Rb4Mg3H10 [Cmce], (110) face, Rb-terminated, with MgH2 beneath, from the bulk band edges by HSE06 → surface electron affinity χ 0.50 eV
MoGeSi [P4/nmm] by r²SCAN → product of resistivity and electron mean free path along the least favourable axis 47.4 ×10⁻¹⁶ Ω m²
MgO, Tm_Mg defect by HSE06 (remark: further charges may be stable; 4f levels left out) → trap level E_t − E_v (+1/0) 6.49 eV, trap depth E_c − E_t (+1/0) 0.05 eV
Hf2Te [C2/m], at 600 K by r²SCAN → phonon frequency at 50% of cumulative κ_lat (grain size 100 nm) 44 1/cm, phonon frequency at 90% of cumulative κ_lat (grain size 100 nm) 109 1/cm
LuCo3Be2 [P6/mmm] by PBEsol → bulk elastic modulus 157 GPa
Fe2Pd8Bi [C2/m] by r²SCAN → formation energy from the elements -0.17 eV per atom
NiAs-type MgTe [P63/mmc] by r²SCAN+rVV10 and r²SCAN → electron Fröhlich parameter α_e 0.828, electron-polaron binding energy E_b 27 meV, polaron effective mass m*_p (electron) 0.34 m_0, Fröhlich electron-phonon coupling parameter for holes 1.18, binding energy E_pol of a hole polaron 39 meV, hole polaron effective mass 0.59 m_0
Ag4P2S7 [C2/c] by r²SCAN → calculated volume deformation potential of the minimum direct band gap 0.27 eV, incompressibility K 33.1 GPa
FeSi-type RuGe, calculated at 600 K by r²SCAN → median phonon MFP for thermal transport 15 nm, median speed of heat-carrying phonons 2.7 km s⁻¹, τ_median of heat-conducting phonons 5.0 ps
Y2ZrCo2 [Immm] by r²SCAN → ω_p 2.71 eV, v_F,rms 2.63 ×10⁵ m/s, ρλ 19.3 ×10⁻¹⁶ Ω m², lowest Drude plasma frequency 1.74 eV, maximum plasma frequency 3.34 eV, resistivity–mean free path product along the best axis 12.9 ×10⁻¹⁶ Ω m²
InGa2Bi2 [P4/mbm] by r²SCAN+rVV10 → spectral width of the hyperbolic regime 0.00 eV, mean imaginary part of the interband dielectric function from 800 to 2500 nm 106
cubic Nb3Ge (110) on top of cubic Gd2O3 (110) by r²SCAN+rVV10 (remark: this method failed a lab check: work of separation) → W_sep 2.24 J m⁻²